Calculated properties

[DFT-r2SCAN] MgRh6Zr5 (Immm, #71): Zr 4d PDOS at E_F (states/eV/Zr atom) = 0.72, Rh 4d PDOS at E_F (states/eV/Rh atom) = 0.55
[r2SCAN+SOC] IrP3O9 (P-1), holes (remark: The holes are so heavy that they may hop rather than move in bands, which the calculation assumes): Seebeck coefficient (1e+18 cm⁻³ doping, 300 K) = 732 μV/K, Seebeck coefficient (1e+19 cm⁻³ doping, 300 K) = 534 μV/K, Seebeck coefficient (1e+20 cm⁻³ doping, 300 K) = 335 μV/K, Seebeck coefficient (1e+21 cm⁻³ doping, 300 K) = 134 μV/K
[r2SCAN+rVV10] Br8Cd2CsSc (C2/m, #12): cell volume per atom = 33.7 Å^3/atom
[r2SCAN with HSE06 band edges] Cu2GaInO4 (P-3m1, #164), Sn_{In}, at the defect's most favorable μ limit: energy of defect formation with the Fermi level at the gap centre = 0.47 eV
[DFT-r2SCAN] Ni2Si2Y (I4/mmm, #139): NN Ni–Si separation = 2.29 angstrom, NN Y–Si separation = 3.05 angstrom
[DFT-r2SCAN] ThWO4(TeO3) (P21/c): formation energy relative to the convex hull = 0.0 meV per atom, energy of cohesion = 6.13 eV/atom, crystallographic density D_x = 8.01 g/cm³, formation energy E_f calculated with spin–orbit coupling (SOC) = -2.515 eV/atom
[DFT-r2SCAN] AgCu6Zn12 (R-3, #148): DOS at E_F = 0.23 per eV per atom
[DFT-r2SCAN] B2Mn3Sc (P6/mmm, #191): ⟨q_Bader⟩(Sc) = 1.55 e, ⟨q_Bader⟩(Mn) = 0.18 e, ⟨q_Bader⟩(B) = -1.04 e